Simulation summary

Task: estimate the PBEsol, harmonic result for KTaO<sub>3</sub> in No. 221.
Answer: ratio of upper to lower edge frequency of the lowest phonon band gap (PBEsol, 1 if no gap) 1.05, ZPE (PBEsol) 58.1 meV/atom and phonon entropy at 298 K calculated with the PBEsol functional 111.0 J/(mol K)

Task: estimate the PBEsol, harmonic result for TlScAlF<sub>7</sub> in No. 6 (element: Tl).
Answer: ratio of upper to lower edge frequency of the lowest phonon band gap (PBEsol, 1 if no gap) 1.04, ZPE (PBEsol) 52.0 meV/atom, phonon entropy at 298 K calculated with the PBEsol functional 270 J/(mol K), PBEsol thallium phonon band center 44 cm^-1 and thallium mean force constant ⟨F⟩ calculated with PBEsol 32 N/m